r2SCAN gives monoclinic CaSi2O5 a single-crystal elastic constant C46 of 29.7 GPa.
HSE06 gives a missing Hf atom in Hf2 N2 O1 [I4/mmm] a (4+/2+) CTL above the VBM of 0.47 eV, a (4+/2+) CTL below the CBM of 2.56 eV, a (2+/+) CTL above the VBM of 1.43 eV, a (2+/+) CTL below the CBM of 1.59 eV, a (+/3−) CTL above the VBM of 1.48 eV and a (+/3−) CTL below the CBM of 1.54 eV.
r2SCAN predicts that As1 Bi1 O1 Ru1 [P4/nmm] has a calculated E_g (with SOC) of 0.00 eV.
r2SCAN with HSE06 band edges gives Ge vacancy in CdZnGe2P4 [I-4] (site 2d at 0 0.5 0.75) a N_unpaired (q = +2) of 0.00, a N_unpaired (q = 0) of 0.00, a N_unpaired (q = -2) of 0.00, a N_unpaired (q = -3) of 1 and a N_unpaired (q = -4) of 0.00.
r2SCAN predicts that Al4 C4 Ti1 [P-3m1] has a ρ_calc of 3.38 g/cm³, a decomposition energy (negative if stable) of 51 meV atom⁻¹, an energy of cohesion of 5.84 eV per atom and a D(E_F) of 0.14 per eV per atom.
r2SCAN+rVV10 predicts that Mg2 Pa1 Rb3 Se6 [C2/m] has an energy separation ΔE to the next valence band of 0.17 eV.
r2SCAN gives Y3Pt2Zn3 [P-62m] an average QTAIM atomic volume of Y of 15.5 Å^3, an average QTAIM atomic volume of Pt of 27.6 Å^3 and an average QTAIM atomic volume of Zn of 22.1 Å^3.
HSE06+SOC predicts that electrons in the conduction band of Ba2 Hf1 S2 Te2 [I4/mmm] has a largest ratio of power factor to scattering time at 300 K of 6.7 ×10¹⁰ W/(m K² s), a largest ratio of power factor to scattering time at 600 K of 13 ×10¹⁰ W/(m K² s) and a largest ratio of power factor to scattering time at 900 K of 19 ×10¹⁰ W/(m K² s).
r2SCAN+U predicts that o-dysprosium manganite has a specific heat at constant volume at 298 K of 0.369 kJ/(kg K).
PBEsol+DMFT at 600 K with a fixed double counting predicts that Mn4BeAlB4 [Pmmm] (double counting: fixed, bands: pbesol, kelvin: 600) has a spectral weight on magnetic ions normalised to the total at the poorer edge of the DMFT energy gap, assigned 0 if there is no gap or a broad band sets it of 0.00 %.
r2SCAN+U predicts that CaVF4 [C2/c] has an rms displacement of Ca along the a axis at 298 K of 0.085 Å, a √⟨u_b²⟩ of Ca at 298 K of 0.079 Å, a root-mean-square displacement of calcium along the c axis at 298 K of 0.081 Å, an rms displacement of V along the a axis at 298 K of 0.073 Å, a √⟨u_b²⟩ of V at 298 K of 0.081 Å and a root-mean-square displacement of vanadium along the c axis at 298 K of 0.079 Å.
HSE12 gives Au2 Pd3 Ti1 [Cmmm] a lowest zone-centre optic mode frequency (negative when imaginary) of 82.40 1/cm.
r2SCAN+U predicts that Ni1 O8 P2 Sr1 Zn1 [P-1] (at 600 K) has a lattice thermal conductivity κ_L of an individual 100 nm crystallite along the a axis of 1.6 W m-1 K-1, a lattice thermal conductivity along the b axis within a single 100 nm grain of 1.3 W m-1 K-1 and a grain-interior phonon thermal conductivity parallel to c at 100 nm grain size of 1.3 W m-1 K-1.
r2SCAN gives C2 Cr1 Ti1 [P63/mmc] an elastic shear modulus of 191 GPa and a Young's modulus E of 459 GPa.
r2SCAN+U shifted to the HSE06 gap predicts that Co2 O24 P6 V3 W1 [P1] has a principal index of refraction at λ = 589 nm with vibration direction 29° from c of 1.90, a refractive index at 589 nm in a direction 10° from the a axis of 1.94 and a real part of the refractive index at 589 nm with the electric field 47° off the b axis of 2.03.
r2SCAN+rVV10 predicts that neutral B on the Ni site (site 2 of 3) in B3 Ni7 [P63mc] (40-atom cell) has a density of states within about 0.4 eV of the Fermi energy of 0.597 states/eV per atom.
r2SCAN predicts that Ge1 Ir2 La2 [C2/c] (remark: metallic, and in good metals electrons carry most of the heat) has a ratio of bulk to shear moduli (K/G) of 3.43, a longitudinal elastic wave velocity (v_l) of 3.70 km s⁻¹, a v_t of 1.70 km s⁻¹, an average sound speed v_avg of 1.91 km s⁻¹, a Θ_D of 203 K and a glass limit of κ_lat of 0.50 W m-1 K-1.
r2SCAN gives Bi1 Cu5 Y12 [Immm] a ρ_calc of 5.59 g/cm³.
r2SCAN+SOC predicts that holes in Cd(N2H5)2(SO4)2 [P-1] has a largest ratio of power factor to scattering time at 300 K of 11 ×10¹⁰ W/(m K² s), a largest ratio of power factor to scattering time at 600 K of 17 ×10¹⁰ W/(m K² s) and a largest ratio of power factor to scattering time at 900 K of 18 ×10¹⁰ W/(m K² s).
r2SCAN predicts that Co1 Rh1 Ta1 [P63/mmc] has an unscreened intraband plasma energy of 2.96 eV, a smallest eigenvalue of the unscreened plasma frequency tensor of 2.67 eV, a first (lowest) plasmon energy of 15.19 eV, a solar absorptance α_s (opaque) of 42 %, a T_lum (film thickness 10 nm) of 14 % and a width of the hyperbolic frequency range of 0.00 eV.
r2SCAN predicts that Sc7C2Cl10 [C2/m] has a single-crystal elastic constant C46 of -2.5 GPa.
HSE06 gives C1 Ga1 Zr2 [C2/m] a density of states within about 0.4 eV of the Fermi energy of 0.274 states/eV per atom.
HSE06+SOC gives electrons in the conduction band of O1 S1 Sb2 Se1 [C2/m] a largest ratio of power factor to scattering time at 300 K of 10 ×10¹⁰ W/(m K² s), a largest ratio of power factor to scattering time at 600 K of 23 ×10¹⁰ W/(m K² s) and a largest ratio of power factor to scattering time at 900 K of 35 ×10¹⁰ W/(m K² s).
r2SCAN shifted to the HSE06 gap gives Ba1 In2 O7 Pr2 [P42/mnm] a refractive index perpendicular to the c axis at 589 nm of 2.05 and a RI at 589 nm (along c) of 2.07.
r2SCAN predicts that Hg2 K6 O1 [Fm-3m] has an average QTAIM charge of K of 0.65 e, an average QTAIM charge of Hg of -1.11 e and an average QTAIM charge of O of -1.51 e.
r2SCAN gives La2MgIr2 [P4/mbm] a lanthanum electric field gradient (V_zz) of -6.48 ×10²¹ V/m², an abs(C_Q) for La of 32.3 MHz, a La NQR frequency ν_NQR (highest line) of 6.62 MHz, a magnesium electric field gradient (V_zz) of 1.82 ×10²¹ V/m² and a magnesium electric field gradient (EFG) asymmetry parameter of 0.00.
r2SCAN+SOC predicts that holes in KVO2(SeO4)·3H2O [P21] (remark: The holes are so heavy that they may hop rather than move in bands, which the calculation assumes) has a largest ratio of power factor to scattering time at 300 K of 1.7 ×10¹⁰ W/(m K² s), a largest ratio of power factor to scattering time at 600 K of 1.1 ×10¹⁰ W/(m K² s) and a largest ratio of power factor to scattering time at 900 K of 1.3 ×10¹⁰ W/(m K² s).
r2SCAN+rVV10 gives C8H24AuIP2 [Cmcm] a calculated band-gap energy of 3.7 eV.
r2SCAN+rVV10 gives Cs2LiAlSb2 [Ibam] an average electron effective mass of 0.55 m_0.
r2SCAN predicts that As1 Ge3 Sc8 Te4 [R-3m] has a Te 5p orbital occupancy per atom of 4.7 and a centre of gravity of the occupied Te 5p states with respect to the Fermi energy of -3.79 eV.
r2SCAN gives Np2PON [P3m1] a Np spin moment magnitude (with SOC) of 2.49 μB, a P spin moment magnitude (with SOC) of 0.15 μB, a N spin moment magnitude (with SOC) of 0.18 μB and a total spin magnetization with SOC of 5.70 μB per formula unit.
r2SCAN shifted to the HSE06 gap gives Am1 La3 Li2 O12 Sb2 [P1] a photon energy hν at the 1 per micron onset of direct absorption of 3.54 eV, a calculated onset energy in excess of the band gap E_g of 0.10 eV, a photon energy hν at the 10 per micron onset of direct absorption of 7.85 eV, a direct optical absorption coefficient α at λ = 589 nm of 0.00 per μm and an ideal solar cell efficiency η (thickness L = 0.5 μm, direct absorption) of 0.7 %.